Calculated properties

1. C9H10N4O in P-1: r2SCAN+rVV10 occupation n_2p per C atom 2.6, occupied C 2p band center relative to the valence band maximum -5.35 eV, occupation n_1s per H atom 0.6, occupied H 1s band center relative to the valence band maximum -6.55 eV, occupation n_2p per O atom 4.2, occupied O 2p band center relative to the valence band maximum -4.86 eV
2. Cl6Na3Pb in R-3: r2SCAN+rVV10 occupation n_6s per Pb atom 1.6, occupied Pb 6s band center relative to the valence band maximum -6.83 eV, occupation n_6p per Pb atom 1.4, occupation n_3p per Cl atom 5.6, occupied Cl 3p band center relative to the valence band maximum -1.96 eV
3. Sm2Co5Ga2 in R-3m: r2SCAN occupation n_5d per Sm atom 2.4, occupied Sm 5d band center relative to the Fermi level -2.34 eV, occupation n_3d per Co atom 7.8, occupied Co 3d band center relative to the Fermi level -2.14 eV, occupation n_4s per Ga atom 1.2, occupied Ga 4s band center relative to the Fermi level -7.03 eV
4. EuI4Pb in C2/m: r2SCAN+rVV10 occupation n_6s per Pb atom 2.0, occupied Pb 6s band center relative to the valence band maximum -9.01 eV, occupation n_6p per Pb atom 1.6, occupation n_5d per Eu atom 1.3, occupation n_4f per Eu atom 7.0, occupied Eu 4f band center relative to the valence band maximum -0.10 eV
5. P in P2/m: r2SCAN+rVV10 occupation n_3p per P atom 3.3, occupied P 3p band center relative to the valence band maximum -4.46 eV
6. TiVZn4 in P4/mmm: r2SCAN occupation n_3d per Ti atom 3.3, occupied Ti 3d band center relative to the Fermi level -1.66 eV, occupation n_3d per V atom 4.2, occupied V 3d band center relative to the Fermi level -1.56 eV, occupation n_3d per Zn atom 10, occupied Zn 3d band center relative to the Fermi level -7.66 eV
7. Pu3MgAu4 in Pmmm: r2SCAN occupation n_6d per Pu atom 2.4, occupied Pu 6d band center relative to the Fermi level -2.85 eV, occupation n_5f per Pu atom 5.5, occupied Pu 5f band center relative to the Fermi level -0.91 eV, occupation n_5d per Au atom 9.6, occupied Au 5d band center relative to the Fermi level -4.99 eV
8. Ag3Zn8Ga2 in R-3m: r2SCAN occupation n_4d per Ag atom 9.8, occupied Ag 4d band center relative to the Fermi level -5.25 eV, occupation n_3d per Zn atom 10, occupied Zn 3d band center relative to the Fermi level -8.02 eV, occupation n_4s per Ga atom 1.6, occupied Ga 4s band center relative to the Fermi level -6.14 eV
9. C6F5OTl in P-1: r2SCAN+rVV10 occupation n_6s per Tl atom 1.9, occupied Tl 6s band center relative to the valence band maximum -3.47 eV, occupation n_6p per Tl atom 0.5, occupied Tl 6p band center relative to the valence band maximum -4.14 eV, occupation n_2p per C atom 2.3, occupied C 2p band center relative to the valence band maximum -6.36 eV
10. LaInSb2 in P4/mmm: r2SCAN+rVV10 occupation n_5d per La atom 2.3, occupied La 5d band center relative to the Fermi level -3.12 eV, occupation n_4f per La atom 0.3, occupied La 4f band center relative to the Fermi level -1.23 eV, occupation n_5s per In atom 1.4, occupied In 5s band center relative to the Fermi level -4.92 eV
11. Sc2Ti3TaN6 in C2/m: r2SCAN occupation n_3d per Sc atom 1.6, occupied Sc 3d band center relative to the Fermi level -4.53 eV, occupation n_3d per Ti atom 2.4, occupied Ti 3d band center relative to the Fermi level -3.86 eV, occupation n_5d per Ta atom 3.1, occupied Ta 5d band center relative to the Fermi level -4.78 eV
12. Ca2In2LaNi4 in C2/m: r2SCAN occupation n_5d per La atom 2.2, occupied La 5d band center relative to the Fermi level -2.35 eV, occupation n_4f per La atom 0.2, occupied La 4f band center relative to the Fermi level -1.60 eV, occupation n_3d per Ni atom 9.0, occupied Ni 3d band center relative to the Fermi level -1.59 eV
13. C16H8O9Sn3 in P-1: r2SCAN+rVV10 occupation n_5s per Sn atom 1.7, occupied Sn 5s band center relative to the valence band maximum -3.64 eV, occupation n_5p per Sn atom 1.1, occupied Sn 5p band center relative to the valence band maximum -2.95 eV, occupation n_1s per H atom 0.7, occupied H 1s band center relative to the valence band maximum -5.99 eV
14. La2MnPd4As3 in P-4m2: r2SCAN occupation n_5d per La atom 2.1, occupied La 5d band center relative to the Fermi level -2.64 eV, occupation n_4f per La atom 0.2, occupied La 4f band center relative to the Fermi level -2.06 eV, occupation n_3d per Mn atom 5.4, occupied Mn 3d band center relative to the Fermi level -3.56 eV
15. AgNiY2 in Amm2: r2SCAN occupation n_4d per Y atom 2.1, occupied Y 4d band center relative to the Fermi level -1.78 eV, occupation n_3d per Ni atom 8.9, occupied Ni 3d band center relative to the Fermi level -1.61 eV, occupation n_4d per Ag atom 9.7, occupied Ag 4d band center relative to the Fermi level -5.74 eV
16. AgScSrTe3 in Cmcm: r2SCAN+rVV10 occupation n_4d per Ag atom 9.9, occupied Ag 4d band center relative to the valence band maximum -4.79 eV, occupation n_3d per Sc atom 1.7, occupied Sc 3d band center relative to the valence band maximum -2.52 eV, occupation n_5s per Te atom 1.8, occupied Te 5s band center relative to the valence band maximum -11.22 eV